DFT results

[SevenNet-0 (machine-learned potential)] Hf2CaSrO6 (space group P4/mmm) (remark: without LO-TO splitting): highest zone-center phonon frequency = 798 cm⁻¹
[r2SCAN] GaMgON (space group Pca21) (remark: without LO-TO splitting): highest zone-center phonon frequency = 707 cm⁻¹
[r2SCAN] Cd2MgS2Te (space group P3m1), at 6 GPa (remark: without LO-TO splitting): highest zone-center phonon frequency = 345 cm⁻¹
[PBEsol] LuSbO4 (space group P2/c) (remark: without LO-TO splitting): highest zone-center phonon frequency = 724 cm⁻¹